Calculated properties

Pd₄Cu₃Au₂ (C2/m, No. 12)
functional: DFT (r2SCAN)
unscreened Drude plasma energy: 5.14 eV
smallest principal Drude plasma energy ħω_p: 4.86 eV
plasmonic quality factor −ε1/ε2 at 633 nm: 0.50
absorptance averaged over the solar spectrum in the opaque limit: 34 %
fraction of daylight transmitted by a 10-nm-thick film: 28 %
spectral width of the indefinite-permittivity range: 0.00 eV

Hf₂SeS₂ (Immm, No. 71)
functional: DFT (r2SCAN)
unscreened Drude plasma energy: 4.84 eV
smallest principal Drude plasma energy ħω_p: 2.78 eV
ħω of the lowest plasmon: 2.21 eV
extent of the optically clear region above the plasmon energy: 0.16 eV
absorptance averaged over the solar spectrum in the opaque limit: 49 %
fraction of daylight transmitted by a 10-nm-thick film: 59 %

La₃Ir₄Si₄ (Immm, No. 71)
functional: DFT (r2SCAN)
unscreened Drude plasma energy: 2.94 eV
smallest principal Drude plasma energy ħω_p: 1.96 eV
ħω of the lowest plasmon: 15.32 eV
absorptance averaged over the solar spectrum in the opaque limit: 47 %
fraction of daylight transmitted by a 10-nm-thick film: 31 %
spectral width of the indefinite-permittivity range: 0.00 eV

ordered Nb₃Ga₀.₅Al₀.₅ (Pm3̄, No. 200)
functional: DFT (r2SCAN)
unscreened Drude plasma energy: 4.31 eV
ħω of the lowest plasmon: 19.32 eV
plasmonic quality factor −ε1/ε2 at 633 nm: 0.04
absorptance averaged over the solar spectrum in the opaque limit: 36 %
fraction of daylight transmitted by a 10-nm-thick film: 18 %
⟨ε2^inter⟩ (800–2500 nm): 45

HfZr₂IrAu₂In₃ (Amm2, No. 38)
functional: DFT (r2SCAN)
unscreened Drude plasma energy: 2.48 eV
smallest principal Drude plasma energy ħω_p: 1.54 eV
ħω of the lowest plasmon: 13.54 eV
absorptance averaged over the solar spectrum in the opaque limit: 47 %
fraction of daylight transmitted by a 10-nm-thick film: 22 %
spectral width of the indefinite-permittivity range: 0.00 eV

PdCuAg (C2/m)
functional: DFT (r2SCAN)
unscreened Drude plasma energy: 6.77 eV
smallest principal Drude plasma energy ħω_p: 6.70 eV
plasmonic quality factor −ε1/ε2 at 633 nm: 0.63
absorptance averaged over the solar spectrum in the opaque limit: 33 %
fraction of daylight transmitted by a 10-nm-thick film: 33 %
spectral width of the indefinite-permittivity range: 0.00 eV

CaTa₆Sn₆ (P6/mmm, No. 191)
functional: DFT (r2SCAN)
unscreened Drude plasma energy: 2.76 eV
smallest principal Drude plasma energy ħω_p: 1.94 eV
ħω of the lowest plasmon: 17.08 eV
absorptance averaged over the solar spectrum in the opaque limit: 45 %
fraction of daylight transmitted by a 10-nm-thick film: 27 %
spectral width of the indefinite-permittivity range: 0.00 eV

Ru₃AlGe₂ (P4/mmm, No. 123)
functional: DFT (r2SCAN)
unscreened Drude plasma energy: 6.35 eV
smallest principal Drude plasma energy ħω_p: 5.64 eV
absorptance averaged over the solar spectrum in the opaque limit: 44 %
fraction of daylight transmitted by a 10-nm-thick film: 29 %
⟨ε2^inter⟩ (800–2500 nm): 5.9

ScMg₃Zn₈ (P3m1, No. 156)
functional: DFT (r2SCAN)
unscreened Drude plasma energy: 4.33 eV
smallest principal Drude plasma energy ħω_p: 3.97 eV
ħω of the lowest plasmon: 12.35 eV
plasmonic quality factor −ε1/ε2 at 633 nm: 0.31
absorptance averaged over the solar spectrum in the opaque limit: 30 %
fraction of daylight transmitted by a 10-nm-thick film: 14 %

RuRh₃Ga₄ (P4/mmm, No. 123)
functional: DFT (r2SCAN)
unscreened Drude plasma energy: 4.90 eV
ħω of the lowest plasmon: 19.51 eV
absorptance averaged over the solar spectrum in the opaque limit: 48 %
fraction of daylight transmitted by a 10-nm-thick film: 26 %
spectral width of the indefinite-permittivity range: 0.00 eV
⟨ε2^inter⟩ (800–2500 nm): 19

Ti₂RhGe₂ (C2/m, No. 12)
functional: DFT (r2SCAN)
unscreened Drude plasma energy: 2.88 eV
smallest principal Drude plasma energy ħω_p: 2.73 eV
ħω of the lowest plasmon: 18.50 eV
absorptance averaged over the solar spectrum in the opaque limit: 45 %
fraction of daylight transmitted by a 10-nm-thick film: 24 %
spectral width of the indefinite-permittivity range: 0.00 eV

YTaPd₆ (P4/mmm, No. 123)
functional: DFT (r2SCAN)
unscreened Drude plasma energy: 2.22 eV
smallest principal Drude plasma energy ħω_p: 2.03 eV
ħω of the lowest plasmon: 9.23 eV
absorptance averaged over the solar spectrum in the opaque limit: 44 %
fraction of daylight transmitted by a 10-nm-thick film: 10 %
spectral width of the indefinite-permittivity range: 0.00 eV

Ba₂InGe₃ (Cm, No. 8)
functional: DFT (r2SCAN)
unscreened Drude plasma energy: 2.95 eV
smallest principal Drude plasma energy ħω_p: 2.72 eV
ħω of the lowest plasmon: 10.79 eV
absorptance averaged over the solar spectrum in the opaque limit: 58 %
fraction of daylight transmitted by a 10-nm-thick film: 29 %
spectral width of the indefinite-permittivity range: 0.00 eV

V6W5Al (Immm)
functional: DFT (r2SCAN)
unscreened Drude plasma energy: 4.23 eV
smallest principal Drude plasma energy ħω_p: 3.92 eV
ħω of the lowest plasmon: 23.07 eV
plasmonic quality factor −ε1/ε2 at 633 nm: 0.13
absorptance averaged over the solar spectrum in the opaque limit: 36 %
fraction of daylight transmitted by a 10-nm-thick film: 19 %

Mo₂P₃ (C2/m, No. 12)
functional: DFT (r2SCAN)
unscreened Drude plasma energy: 2.74 eV
smallest principal Drude plasma energy ħω_p: 1.77 eV
ħω of the lowest plasmon: 22.08 eV
absorptance averaged over the solar spectrum in the opaque limit: 52 %
fraction of daylight transmitted by a 10-nm-thick film: 29 %
spectral width of the indefinite-permittivity range: 0.00 eV

Zr4Co3In16 (P4/mmm)
functional: DFT (r2SCAN)
unscreened Drude plasma energy: 3.02 eV
smallest principal Drude plasma energy ħω_p: 2.39 eV
ħω of the lowest plasmon: 12.89 eV
absorptance averaged over the solar spectrum in the opaque limit: 43 %
fraction of daylight transmitted by a 10-nm-thick film: 20 %
spectral width of the indefinite-permittivity range: 0.00 eV

TaVRu (P4/nmm, No. 129)
functional: DFT (r2SCAN)
unscreened Drude plasma energy: 4.28 eV
smallest principal Drude plasma energy ħω_p: 3.16 eV
ħω of the lowest plasmon: 10.70 eV
absorptance averaged over the solar spectrum in the opaque limit: 39 %
fraction of daylight transmitted by a 10-nm-thick film: 12 %
spectral width of the indefinite-permittivity range: 0.00 eV

LaAlSn (P-6m2)
functional: DFT (r2SCAN)
unscreened Drude plasma energy: 1.90 eV
smallest principal Drude plasma energy ħω_p: 1.68 eV
ħω of the lowest plasmon: 12.95 eV
plasmonic quality factor −ε1/ε2 at 633 nm: 0.13
absorptance averaged over the solar spectrum in the opaque limit: 44 %
fraction of daylight transmitted by a 10-nm-thick film: 33 %

Ca₂LaCu₂Ge₂ (R3̄m, No. 166)
functional: r²SCAN+rVV10
unscreened Drude plasma energy: 2.84 eV
smallest principal Drude plasma energy ħω_p: 2.44 eV
ħω of the lowest plasmon: 12.18 eV
absorptance averaged over the solar spectrum in the opaque limit: 51 %
fraction of daylight transmitted by a 10-nm-thick film: 37 %
spectral width of the indefinite-permittivity range: 0.00 eV

LaYPtGa (Amm2, No. 38)
functional: DFT (r2SCAN)
unscreened Drude plasma energy: 3.08 eV
smallest principal Drude plasma energy ħω_p: 2.34 eV
ħω of the lowest plasmon: 12.48 eV
plasmonic quality factor −ε1/ε2 at 633 nm: 0.23
absorptance averaged over the solar spectrum in the opaque limit: 43 %
fraction of daylight transmitted by a 10-nm-thick film: 36 %

MgRhP (P6̄2m, No. 189)
functional: DFT (r2SCAN)
unscreened Drude plasma energy: 4.37 eV
smallest principal Drude plasma energy ħω_p: 1.69 eV
ħω of the lowest plasmon: 19.29 eV
absorptance averaged over the solar spectrum in the opaque limit: 46 %
fraction of daylight transmitted by a 10-nm-thick film: 37 %
spectral width of the indefinite-permittivity range: 0.77 eV

TaW₅ (Cmmm, No. 65)
functional: DFT (r2SCAN)
unscreened Drude plasma energy: 6.48 eV
smallest principal Drude plasma energy ħω_p: 6.35 eV
plasmonic quality factor −ε1/ε2 at 633 nm: 0.04
absorptance averaged over the solar spectrum in the opaque limit: 38 %
fraction of daylight transmitted by a 10-nm-thick film: 20 %
spectral width of the indefinite-permittivity range: 0.00 eV

CaRuGa₅ (P4/mmm, No. 123)
functional: DFT (r2SCAN)
unscreened Drude plasma energy: 4.76 eV
smallest principal Drude plasma energy ħω_p: 4.67 eV
ħω of the lowest plasmon: 14.51 eV
plasmonic quality factor −ε1/ε2 at 633 nm: 0.14
absorptance averaged over the solar spectrum in the opaque limit: 38 %
fraction of daylight transmitted by a 10-nm-thick film: 19 %

CaSc3Fe (Pm-3m)
functional: DFT (r2SCAN)
unscreened Drude plasma energy: 3.05 eV
ħω of the lowest plasmon: 11.78 eV
plasmonic quality factor −ε1/ε2 at 633 nm: 0.05
absorptance averaged over the solar spectrum in the opaque limit: 46 %
fraction of daylight transmitted by a 10-nm-thick film: 25 %
⟨ε2^inter⟩ (800–2500 nm): 25

TiNi₄Zn (F4̄3m, No. 216)
functional: DFT (r2SCAN)
unscreened Drude plasma energy: 3.00 eV
ħω of the lowest plasmon: 12.61 eV
plasmonic quality factor −ε1/ε2 at 633 nm: 0.17
absorptance averaged over the solar spectrum in the opaque limit: 34 %
fraction of daylight transmitted by a 10-nm-thick film: 18 %
⟨ε2^inter⟩ (800–2500 nm): 65

Nb₄Co₄Si₇ (I4/mmm, No. 139)
functional: DFT (r2SCAN)
unscreened Drude plasma energy: 2.39 eV
smallest principal Drude plasma energy ħω_p: 2.14 eV
absorptance averaged over the solar spectrum in the opaque limit: 46 %
fraction of daylight transmitted by a 10-nm-thick film: 26 %
⟨ε2^inter⟩ (800–2500 nm): 39

La₂Ni₃OsSi₄ (P4̄m2, No. 115)
functional: DFT (r2SCAN)
unscreened Drude plasma energy: 3.57 eV
smallest principal Drude plasma energy ħω_p: 1.60 eV
ħω of the lowest plasmon: 15.89 eV
absorptance averaged over the solar spectrum in the opaque limit: 46 %
fraction of daylight transmitted by a 10-nm-thick film: 26 %
spectral width of the indefinite-permittivity range: 0.00 eV

Nb₂Ni₂Ir (P4/mbm, No. 127)
functional: DFT (r2SCAN)
unscreened Drude plasma energy: 3.47 eV
smallest principal Drude plasma energy ħω_p: 2.97 eV
ħω of the lowest plasmon: 14.83 eV
absorptance averaged over the solar spectrum in the opaque limit: 43 %
fraction of daylight transmitted by a 10-nm-thick film: 15 %
spectral width of the indefinite-permittivity range: 0.00 eV

Ti4Nb2Mo (P-1)
functional: DFT (r2SCAN)
unscreened Drude plasma energy: 3.87 eV
smallest principal Drude plasma energy ħω_p: 3.27 eV
ħω of the lowest plasmon: 10.33 eV
plasmonic quality factor −ε1/ε2 at 633 nm: 0.26
absorptance averaged over the solar spectrum in the opaque limit: 35 %
fraction of daylight transmitted by a 10-nm-thick film: 22 %

BaAuAl2Si (I4mm)
functional: DFT (r2SCAN)
unscreened Drude plasma energy: 3.83 eV
smallest principal Drude plasma energy ħω_p: 2.34 eV
ħω of the lowest plasmon: 12.58 eV
absorptance averaged over the solar spectrum in the opaque limit: 46 %
fraction of daylight transmitted by a 10-nm-thick film: 19 %
spectral width of the indefinite-permittivity range: 0.00 eV

Pd₂ZnIn₄ (R3̄m, No. 166)
functional: DFT (r2SCAN)
unscreened Drude plasma energy: 7.30 eV
smallest principal Drude plasma energy ħω_p: 6.78 eV
ħω of the lowest plasmon: 11.57 eV
plasmonic quality factor −ε1/ε2 at 633 nm: 1.3
absorptance averaged over the solar spectrum in the opaque limit: 20 %
fraction of daylight transmitted by a 10-nm-thick film: 27 %

Mn2FeSi (I4/mmm)
functional: DFT (r2SCAN)
unscreened Drude plasma energy: 3.86 eV
smallest principal Drude plasma energy ħω_p: 2.30 eV
ħω of the lowest plasmon: 19.05 eV
absorptance averaged over the solar spectrum in the opaque limit: 46 %
fraction of daylight transmitted by a 10-nm-thick film: 21 %
spectral width of the indefinite-permittivity range: 0.00 eV